{"compound": "cesium nickel fluoride Cs2NiF5", "space_group": "P4/mmm, #123", "method": "r²SCAN", "unit-cell volume (Z = 1) [Å³]": 166.8}
{"compound": "Lu2Bi2AsCl", "space_group": "P3m1, #156", "method": "r²SCAN+D3(BJ)", "unit-cell volume (Z = 2) [Å³]": 337.6, "volume per atom [Å³]": 28.13}
{"compound": "barium cadmium aluminum oxide Ba2CdAl2O6", "space_group": "C2/m, #12", "method": "HISS", "unit-cell volume (Z = 2) [Å³]": 341.8}
{"compound": "Li-Ca-Bi compound LiCaBi", "space_group": "Pnma, #62", "method": "HSE06", "unit-cell volume [Å³]": 312.0, "number of formula units Z": 4}
{"compound": "Ru2GeTi", "space_group": "P4/mmm, #123", "method": "PBEsol", "unit-cell volume [Å³]": 55.06, "number of formula units Z": 1, "volume per atom [Å³]": 13.76}
{"compound": "PbFCl-type LaSeF", "space_group": "P4/nmm, #129", "method": "rev-vdW-DF2", "unit-cell volume [Å³]": 124.6, "number of formula units Z": 2}
{"compound": "Hg3ZnCdSeTe4", "space_group": "Cm, #8", "method": "PBE", "unit-cell volume [Å³]": 677.4, "number of formula units Z": 2, "volume per atom [Å³]": 33.87}
{"compound": "yttrium zirconium nitride YZrN2", "space_group": "R-3m, #166", "method": "PBEsol", "unit-cell volume (hexagonal axes, 12 atoms) [Å³]": 154.2}
{"compound": "Sr3Sc2Cu2O5Se2", "space_group": "I4/mmm, #139", "method": "PBEsol", "unit-cell volume (Z = 2) [Å³]": 436.8}
{"compound": "ScTlS2", "space_group": "R-3m", "method": "MACE-MPA-0 (machine-learned potential)", "unit-cell volume (hexagonal axes, Z = 3) [Å³]": 284.0}
{"compound": "tantalum phosphide TaP", "space_group": "P-6m2, #187", "method": "MACE-MPA-0 (machine-learned potential)", "unit-cell volume [Å³]": 30.89, "number of atoms in the cell": 2}
{"compound": "Zr3SiP", "space_group": "Cmcm, #63", "method": "PBEsol", "unit-cell volume (Z = 4) [Å³]": 383.8}
{"compound": "Pt-Co-Cu-Al compound PtCo2CuAl4", "space_group": "I4/mmm, #139", "method": "PBEsol", "unit-cell volume [Å³]": 200.6, "number of atoms in the cell": 16}
{"compound": "Al3PAsSb", "space_group": "Cm", "method": "PBEsol", "unit-cell volume [Å³]": 287.4, "number of atoms in the cell": 12}
{"compound": "AuSiP", "space_group": "R3m, #160", "method": "r²SCAN+rVV10", "unit-cell volume (hexagonal axes) [Å³]": 180.3, "number of formula units Z": 3, "volume per atom [Å³]": 20.03}
{"compound": "Pd-Au-Sn-Bi compound PdAuSn6Bi2", "space_group": "P2, #3", "method": "r²SCAN", "unit-cell volume (10 atoms) [Å³]": 258.8}